r2SCAN+U predicts that Co₂Si₅O₁₂ [I-4] has a theoretical density of 2.88 g/cm^3 and a formation energy ΔE_cp relative to the most competing phases of 63 meV/atom. r²SCAN gives GaHg₂AgO₄ [P2/m] a theoretical density of 8.90 g/cm^3, a formation energy ΔE_cp relative to the most competing phases of 186 meV/atom and a cohesive energy of 2.98 eV atom⁻¹. r²SCAN predicts that Be₂Fe₅P [Ima2] has a theoretical density of 6.58 g/cm^3, a formation energy ΔE_cp relative to the most competing phases of 42 meV/atom, a cohesive energy of 4.47 eV atom⁻¹ and a DOS(E_F) of 0.51 per eV per atom. PBEsol gives In₄Sr [I4/mmm] a theoretical density of 6.38 g/cm^3 and a DOS(E_F) of 0.21 per eV per atom. r2SCAN+rVV10 predicts that Sr₂CsBr₅ [I4/mcm] has a theoretical density of 4.35 g/cm^3 and a cohesive energy of 3.85 eV atom⁻¹. PBEsol predicts that V₃Nb [Fm-3m] has a theoretical density of 7.221 g/cm^3, an avg. NN distance r_NN of 2.638 Å, a cell parameter a of 6.092 Å, an average bond length from V to its 8 closest atoms of 2.638 Å and an average bond length from Nb to its 8 closest atoms of 2.638 Å. r²SCAN gives KTe [P63/mmc] a theoretical density of 3.29 g/cm^3, a formation energy ΔE_cp relative to the most competing phases of -13 meV/atom and a cohesive energy of 2.58 eV atom⁻¹. PBE predicts that AlRbSi [P4/nmm] has a theoretical density of 2.72 g/cm^3, a formation energy ΔE_cp relative to the most competing phases of -28 meV/atom, a cohesive energy of 2.98 eV atom⁻¹ and a DOS(E_F) of 0.16 per eV per atom.